Computed values

Within DFT (r2SCAN), intermetallic BaScCo₃ in #129 is found to have a volume per atom of 23.6 Å^3/atom.

HfCr2Al4 in I4/mmm was studied in DFT (r2SCAN), where its average Bader charge of Hf equals 1.03 e, its average Bader charge of Cr equals -0.13 e and its average Bader charge of Al equals -0.19 e.

Within DFT (r2SCAN), ordered Ga₀.₇₅Al₀.₂₅P₀.₆₂₅Sb₀.₃₇₅ in #160 is found to have a formation energy per atom of -0.34 eV per atom.

Cr2Pd9Zn in P4/mmm was studied in DFT (r2SCAN), where its Cr 3d partial density of states at the Fermi level per eV per Cr atom equals 1.50, its Pd 4d partial density of states at the Fermi level per eV per Pd atom equals 1.12 and its Zn 3d partial density of states at the Fermi level per eV per Zn atom equals 0.009.

Ti on Si's site in alpha-Si3N4 in P31c (site 6c at 0.08 0.51 0, in the growth that favours it most) was studied in r²SCAN with HSE06 band edges, where its formation energy in the 0 charge state with the Fermi level at the valence band maximum equals 1.32 eV, its formation energy in the -1 charge state with the Fermi level at the valence band maximum equals 5.49 eV and its formation energy in the -2 charge state with the Fermi level at the valence band maximum equals 11.11 eV.

Within hybrid DFT (HSE06), thortveitite-type manganese pyroarsenate is found to have a calculated smallest direct gap of 3.47 eV.

Li10ZnP4S16 in P1 was studied in DFT (r2SCAN), where its density of states effective mass for electrons equals 2.5 m_e, its effective density of states in the conduction band at room temperature equals 1e+20 cm^-3, its energy of the next conduction band above the lowest one equals 0.05 eV, its valence-band hole effective mass equals 2.1 m_e, its hole density-of-states effective mass equals 1.9 m_e and its effective DOS Nv (T = 300 K) equals 6.6e+19 cm^-3.

the iron scandium selenide FeScSe₃ in #36 was studied in r²SCAN+rVV10, where its magnetic moment equals 0.00 Bohr magnetons per atom.

the vanadium ruthenium germanide V₆RuGe in #200 was studied in DFT (r2SCAN), where its V 3d partial density of states at the Fermi level per eV per V atom equals 0.87, its Ru 4d partial density of states at the Fermi level per eV per Ru atom equals 0.29, its Ge 4s partial density of states at the Fermi level per eV per Ge atom equals 0.019 and its Ge 4p partial density of states at the Fermi level per eV per Ge atom equals 0.096.

Within DFT (r2SCAN), the barium gallium niobium oxide Ba₂GaNbO₆ in #123 (-2.4% strain along the [100] axis, no transverse cell relaxation) (remark: doubtful) is found to have an average electron effective mass of 0.44 m_e.

Within mTASK, Na₃O₈P₂Sc in #12 is found to have a calculated energy band gap of 5.98 eV.

Cu3Ag in P21/m was studied in DFT (r2SCAN), where its nearest-neighbour spacing d(Cu–Cu) equals 2.47 Å and its dNN(Cu–Ag) equals 2.68 Å.

Within DFT (r2SCAN), the titanium tin tungsten oxide TiSnWO₆ in #14 is found to have a calculated energy band gap of 1.54 eV.

Electrons in ordered Mg₀.₁₂₅Cd₀.₈₇₅Te in #216 was studied in r²SCAN+SOC, where its S (900 K, doping 1e+18 cm⁻³) equals -359 μV/K, its S (900 K, doping 1e+19 cm⁻³) equals -178 μV/K and its S (900 K, doping 1e+20 cm⁻³) equals -65 μV/K.

Within SevenNet-0 (machine-learned potential), the rubidium indium thallium selenide RbIn₂TlSe₄ in #187 (biaxially strained by +2% in the (101̄0) plane) is found to have a volume per atom of 29.8 Å^3/atom.

magnesium titanate (MgTiO₃) in #99 was studied in DFT (PBEsol) (remark: doubtful), where its average electron effective mass equals 0.96 m_e.

Electrons in C6H4Cu2N4S2 in P21/c was studied in r²SCAN+SOC (remark: The undoped crystal's own electrons and holes change the coefficient by 10 μV/K or more up to 10¹⁹ per cm³ at 900 K, and the second set's often at heavier doping and lower temperature too. Those values, of which some even have their sign reversed, hang on the gap, and on giving electrons and holes the same relaxation time. r2SCAN usually makes a gap too narrow. HSE06 gives these bands a gap of 2.05 eV; The electrons are so heavy that they may hop rather than move in bands, which the calculation assumes), where its S (600 K, doping 1e+18 cm⁻³) equals -753 μV/K, its S (600 K, doping 1e+19 cm⁻³) equals -562 μV/K, its S (600 K, doping 1e+20 cm⁻³) equals -363 μV/K and its S (600 K, doping 1e+21 cm⁻³) equals -157 μV/K.

Li5TcN4 in Pmmn was studied in DFT (r2SCAN), where its energy above the convex hull equals 0.0 meV/atom, its cohesive energy (E_coh) equals 4.03 eV per atom and its calculated density equals 2.95 g/cm^3.

Within evGW0@r²SCAN, the scandium gallium gold oxide ScGaAu₂O₆ in #10 is found to have a calculated smallest direct gap of 3.018 eV.

Within DFT (r2SCAN), Ag2ZnInS4 in I-4 is found to have an interband ε2 at 3 eV of 0.91 and an interband ε2 at 5 eV of 4.8.

Within DFT (r2SCAN), zinc-blende BP in F-43m (carriers: holes, per-atom: 0.1) is found to have a superconducting critical temperature Tc at a hole concentration of 0.1 per atom in r2SCAN of 2.3 K, an anisotropic Tc at a doping of 0.1 holes per atom (r2SCAN) of 2.1 K, an electron-phonon coupling strength calculated with r2SCAN at a hole concentration of 0.1 per atom of 0.39 and a r2SCAN logarithmically averaged phonon energy ħω_log at a doping of 0.1 holes per atom of 60.9 meV.

iron(III) tantalate (FeTaO₄) in #12 was studied in r²SCAN+U, where its incompressibility equals 188 GPa.

La2Pt4Ge3As in P-4m2 was studied in DFT (r2SCAN), where its La 5d partial density of states at the Fermi level per eV per La atom equals 0.80, its La 4f partial density of states at the Fermi level per eV per La atom equals 0.13, its Pt 5d partial density of states at the Fermi level per eV per Pt atom equals 0.40, its Ge 4s partial density of states at the Fermi level per eV per Ge atom equals 0.074, its Ge 4p partial density of states at the Fermi level per eV per Ge atom equals 0.50 and its As 4s partial density of states at the Fermi level per eV per As atom equals 0.12.

Within r²SCAN+rVV10, amorphous Si72Ba28 oxynitride with 40% N (remark: a learned potential made the glass) is found to have a Born effective charge averaged over Ba atoms of 2.68 e, a Born effective charge averaged over N atoms of -2.24 e, a Born effective charge averaged over O atoms of -1.94 e and a Born effective charge averaged over Si atoms of 3.07 e.

Within DFT (r2SCAN), LaAu2Ga2 in I4/mmm is found to have a volume per atom of 21.1 Å^3/atom.

As₂RaSi in #122 was studied in r²SCAN+rVV10 shifted to the HSE06 gap, where its calculated excess of the optical onset over the energy gap equals 0.78 eV, its lowest photon energy with direct absorption coefficient α_dir ≥ 10 μm⁻¹ equals 2.62 eV, its direct contribution to the absorption coefficient at 589 nm equals 1.5 per μm and its ideal PCE at 0.5 μm absorber thickness (direct transitions only) equals 14.8 %.

vanadium (V) in #227 was studied in DFT (r2SCAN), where its bare conduction-electron plasma energy Ep equals 3.23 eV, its first (lowest) plasmon energy equals 10.72 eV, its quasi-static Q_LSPR (−ε1/ε2) at 633 nm equals 0.09, its αs (opaque sample) equals 36 %, its visible light transmittance of a 10 nm film equals 12 % and its average interband dielectric loss factor ε″ over the 800–2500 nm band equals 46. Experimentally, V (Im-3m) has a plasma energy of 5.2 eV.

the thallium lead ruthenium chloride TlPbRuCl₆ in #163 was studied in r²SCAN+rVV10, where its ruthenium 4d occupation number per atom equals 6.6, its band center ε_4d − E_VBM of occupied Ru states equals -2.56 eV, its chlorine 3p occupation number per atom equals 5.4 and its band center ε_3p − E_VBM of occupied Cl states equals -3.56 eV.

Within DFT (PBEsol), the zinc thallium tin antimonide ZnTl₂SnSb₄ in #121 is found to have a formation energy per atom of 0.09 eV per atom.

Cl₆H₁₆N₅O₃Rh in #155 was studied in r²SCAN+rVV10, where its zz component of the Cl electric-field-gradient tensor in its principal axis system equals 18.1 ×10²¹ V/m², its EFG asymmetry (Cl) equals 0.08, its magnitude of the Cl quadrupole coupling constant equals 35.8 MHz and its Cl NQR frequency ν_NQR (highest line) equals 17.9 MHz.

Within r²SCAN+rVV10, Cs2PbCeSe4 in P2/m is found to have a hole eff. mass (6° from a) of 0.46 m_e, a b-axis hole effective mass of 1.3 m_e and a hole effective mass at 6° from the c* axis of 2.7 m_e.

the yttrium copper zinc phosphide YCuZnP₂ in #156 (T/K = 600) was studied in DFT (r2SCAN), where its median phonon mean free path for heat conduction equals 17 nm, its median vg of heat-carrying phonons equals 2.8 km/s and its median lifetime of the phonons responsible for heat conduction equals 5.7 ps.